Calculated properties

crystal  symmetry  theory  result
TiPt2Al2  Pmmn  r2SCAN  Vzz(Ti) -2.44 ×10²¹ V/m²; (Vxx − Vyy)/Vzz at the Ti site 0.42; absolute value of eQV_zz/h at the titanium nucleus 14.6 MHz; highest nuclear quadrupole resonance frequency of titanium 3.07 MHz
trigonal In2SeS2  P-3m1, no. 164  r2SCAN+rVV10  Vzz(In) 8.06 ×10²¹ V/m²; (Vxx − Vyy)/Vzz at the In site 0.00; absolute value of eQV_zz/h at the indium nucleus 150 MHz; highest nuclear quadrupole resonance frequency of indium 25.1 MHz; Vzz(Se) 0.008 ×10²¹ V/m²; (Vxx − Vyy)/Vzz at the Se site 0.00
Cu2FeInTe4  I-4  r2SCAN+rVV10  Vzz(Fe) -0.68 ×10²¹ V/m²; (Vxx − Vyy)/Vzz at the Fe site 0.43; Vzz(In) -0.30 ×10²¹ V/m²; (Vxx − Vyy)/Vzz at the In site 0.17; absolute value of eQV_zz/h at the indium nucleus 5.56 MHz; highest nuclear quadrupole resonance frequency of indium 0.925 MHz
orthorhombic sodium gold phosphide Na2AuP  Cmcm, no. 63  r2SCAN  Vzz(Na) -0.85 ×10²¹ V/m²; (Vxx − Vyy)/Vzz at the Na site 0.47; absolute value of eQV_zz/h at the sodium nucleus 2.14 MHz; highest nuclear quadrupole resonance frequency of sodium 1.11 MHz; Vzz(P) -3.11 ×10²¹ V/m²; (Vxx − Vyy)/Vzz at the P site 0.41